{"compound": "C15 YRh2", "method": "DFT-r2SCAN", "λ": 0.29, "relative contribution of the three lowest phonon branches to λ [%]": 23, "superconducting transition temperature [K]": 0.00, "anisotropic superconducting transition temperature [K]": 0.00, "electronic specific heat coefficient γ including electron-phonon enhancement [mJ/(K² mol of formula units)]": 4.3, "density of states at the Fermi level for both spins [per eV per atom]": 0.47}
{"compound": "tetragonal Sc2MgGe2", "space_group": "P4/mbm, #127", "method": "DFT-r2SCAN", "λ": 0.19, "relative contribution of the three lowest phonon branches to λ [%]": 11, "superconducting transition temperature [K]": 0.00, "anisotropic superconducting transition temperature [K]": 0.00, "electronic specific heat coefficient γ including electron-phonon enhancement [mJ/(K² mol of formula units)]": 3.8, "density of states at the Fermi level for both spins [per eV per atom]": 0.27}
{"compound": "hexagonal WNiP2", "space_group": "P63/mmc, #194", "method": "PBEsol with spin–orbit coupling", "λ": 0.30, "relative contribution of the three lowest phonon branches to λ [%]": 50, "superconducting transition temperature [K]": 0.00, "anisotropic superconducting transition temperature [K]": 0.00, "electronic specific heat coefficient γ including electron-phonon enhancement [mJ/(K² mol of formula units)]": 3.1, "density of states at the Fermi level for both spins [per eV per atom]": 0.25}
{"compound": "tetragonal Ta5Sb4", "space_group": "I4/m, #87", "method": "DFT-r2SCAN", "λ": 0.36, "relative contribution of the three lowest phonon branches to λ [%]": 23, "superconducting transition temperature [K]": 0.00, "anisotropic superconducting transition temperature [K]": 0.00, "electronic specific heat coefficient γ including electron-phonon enhancement [mJ/(K² mol of formula units)]": 12, "density of states at the Fermi level for both spins [per eV per atom]": 0.42}
{"compound": "tetragonal Ti2Ag", "space_group": "I4/mmm, #139", "method": "DFT-r2SCAN", "λ": 0.30, "relative contribution of the three lowest phonon branches to λ [%]": 43, "superconducting transition temperature [K]": 0.00, "anisotropic superconducting transition temperature [K]": 0.00, "electronic specific heat coefficient γ including electron-phonon enhancement [mJ/(K² mol of formula units)]": 4.8, "density of states at the Fermi level for both spins [per eV per atom]": 0.52}
{"compound": "rhombohedral Y2AsS", "space_group": "R-3m, #166", "method": "DFT-r2SCAN", "λ": 0.31, "relative contribution of the three lowest phonon branches to λ [%]": 21, "superconducting transition temperature [K]": 0.00, "anisotropic superconducting transition temperature [K]": 0.00, "electronic specific heat coefficient γ including electron-phonon enhancement [mJ/(K² mol of formula units)]": 3.7, "density of states at the Fermi level for both spins [per eV per atom]": 0.30}
{"compound": "orthorhombic Mn2Fe3Ga3", "space_group": "Pmmm, #47", "method": "DFT-PBEsol", "λ_ep (minority spin)": 0.69, "minority-spin transport electron-phonon coupling constant": 0.65}
{"compound": "Heusler YCu2In", "space_group": "Fm-3m, #225", "method": "DFT-r2SCAN", "λ": 0.36, "relative contribution of the three lowest phonon branches to λ [%]": 51, "superconducting transition temperature [K]": 0.00, "anisotropic superconducting transition temperature [K]": 0.00, "electronic specific heat coefficient γ including electron-phonon enhancement [mJ/(K² mol of formula units)]": 4.5, "density of states at the Fermi level for both spins [per eV per atom]": 0.35}
{"compound": "rhombohedral Zr2GaC", "space_group": "R-3m, #166", "method": "DFT-r2SCAN", "λ": 0.36, "relative contribution of the three lowest phonon branches to λ [%]": 55, "superconducting transition temperature [K]": 0.12, "anisotropic superconducting transition temperature [K]": 0.21, "critical temperature T_c estimated with McMillan's equation [K]": 0.15, "superconducting transition temperature from the Allen–Dynes formula [K]": 0.15}
{"compound": "MnPd4Au3", "space_group": "I4/mmm", "method": "DFT-PBEsol", "λ_ep (minority spin)": 0.14, "minority-spin transport electron-phonon coupling constant": 0.14}
{"compound": "monoclinic Ti4CN3", "space_group": "P2/c, #13", "method": "DFT-PBEsol", "λ": 0.50, "relative contribution of the three lowest phonon branches to λ [%]": 9, "superconducting transition temperature [K]": 3.2, "anisotropic superconducting transition temperature [K]": 3.5, "critical temperature T_c estimated with McMillan's equation [K]": 3.6, "superconducting transition temperature from the Allen–Dynes formula [K]": 3.7}
{"compound": "orthorhombic Ni2Pd", "space_group": "Immm, #71", "method": "DFT-PBEsol", "λ_ep (minority spin)": 0.41, "minority-spin transport electron-phonon coupling constant": 0.45}
{"compound": "orthorhombic NiCu3", "space_group": "Pmmm, #47", "method": "DFT-r2SCAN", "λ": 0.10, "relative contribution of the three lowest phonon branches to λ [%]": 32, "superconducting transition temperature [K]": 0.00, "anisotropic superconducting transition temperature [K]": 0.00, "electronic specific heat coefficient γ including electron-phonon enhancement [mJ/(K² mol of formula units)]": 4.7, "density of states at the Fermi level for both spins [per eV per atom]": 0.45}